{"formula": "Mg₂Zn₂Se₃Te", "sg": "P3m1, no. 156", "xc": "PET-MAD-S 1.6 (machine-learned potential)", "cell volume (8 atoms) [Å³]": 208.6}
{"formula": "CdSiN₂", "sg": "R3m, no. 160", "xc": "PBEsol", "volume of the unit cell (hexagonal axes) [Å³]": 145.6, "number of formula units Z": 3}
{"formula": "K₅H₄Br", "sg": "Immm, no. 71", "xc": "PET-MAD-S 1.6+D3(BJ) (machine-learned potential)", "unit cell volume (20 atoms) [Å³]": 509.7}
{"formula": "Hf₄Pd", "sg": "I4/mmm, no. 139", "xc": "MACE-MPA-0 (machine-learned potential)", "unit-cell volume [Å³]": 206.1, "number of formula units Z": 2}
{"formula": "ScAu", "sg": "Pm-3m", "xc": "PBEsol", "unit-cell volume (Z = 1) [Å³]": 37.73}
{"formula": "GaAl₂Sb₃", "sg": "Imm2, no. 44", "xc": "HSE06", "volume of the unit cell (12 atoms) [Å³]": 350.9, "volume per atom [Å³]": 29.24}
{"formula": "Zr₄O₆(OH)₄·H₂O", "sg": "C2/c, no. 15", "xc": "r²SCAN", "unit cell volume [Å³]": 818.2, "number of atoms in the cell": 84}
{"formula": "Lu₈NiGe₃O₂₀", "sg": "P1, no. 1", "xc": "r²SCAN", "volume of the conventional unit cell (32 atoms) [Å³]": 425.3}
{"formula": "LuRhF₇", "sg": "P2₁, no. 4", "xc": "r²SCAN", "unit cell volume [Å³]": 244.4, "number of formula units Z": 2}
{"formula": "Co4SiGe", "sg": "Pmn21", "xc": "PBEsol", "unit-cell volume [Å³]": 128.0, "number of atoms in the cell": 12}
{"formula": "Hf₆Nb₂Mn₁₁", "sg": "P-6m2, no. 187", "xc": "r²SCAN", "volume of the conventional unit cell (19 atoms) [Å³]": 308.9}
{"formula": "thortveitite-type indium pyrosilicate", "xc": "PET-OMat-S+D3(BJ) (machine-learned potential)", "unit cell volume [Å³]": 268.7, "number of formula units Z": 2, "volume per atom [Å³]": 12.21}